Computed values

Crystal  Space group  Method  Result
Ga1 S1 Sc2  Cmcm, no. 63  r2SCAN+rVV10  unit cell volume 296.5 Å³; number of atoms in the cell 16; volume per atom 18.53 Å³
Ge1 Hf3 Rh3 Si2  P-6, no. 174  MACE-MPA-0 (machine-learned potential)  unit cell volume (Z = 1) 145.2 Å³
L12 Fe3Ni  -  GGA-PBE  unit cell volume (Z = 1) 46.70 Å³
Ge2 Pd1  Cmce, no. 64  PET-OMat-S (machine-learned potential)  unit cell volume 430.7 Å³; number of formula units Z 8
ordered AlP0.8As0.2  I-4, no. 82  r2SCAN meta-GGA  unit cell volume (20 atoms) 418.6 Å³
InGa3O6  R3  GGA-PBE  unit cell volume (hexagonal axes, 30 atoms) 323.8 Å³
Br5 In2 Rb1 Sn1  Cmc2_1, no. 36  r2SCAN+rVV10  unit cell volume 1380 Å³; number of atoms in the cell 36
O5 Sc2 Sr2  P4/mmm, no. 123  r2SCAN meta-GGA  unit cell volume (9 atoms) 130.8 Å³
Ag1 Sc4 Zn1  P4/mmm, no. 123  r2SCAN meta-GGA  unit cell volume 128.4 Å³; number of atoms in the cell 6
Ag6 Se5 Te1  P3m1, no. 156  GGA-PBEsol  unit cell volume (Z = 1) 298.6 Å³
B2 Ir1  C2/m, no. 12  r2SCAN meta-GGA  unit cell volume (Z = 4) 113.2 Å³
Co6 Ge6 Zr1  P6/mmm, no. 191  GGA-PBE  unit cell volume 173.0 Å³; number of formula units Z 1; volume per atom 13.31 Å³
Br4 Li2 Mn1  Cmmm, no. 65  r2SCAN+U  unit cell volume (Z = 2) 334.9 Å³
Au2 Hf1  I4/mmm, no. 139  DFT-LDA  unit cell volume (Z = 2) 105.1 Å³
NdAlO3 perovskite  R-3c, no. 167  GGA-PBE  unit cell volume (hexagonal axes) 323.4 Å³; number of formula units Z 6; volume per atom 10.78 Å³
ordered MoTa0.5Nb1.5AlC3  Pm, no. 6  GGA-PBEsol  unit cell volume (14 atoms) 160.6 Å³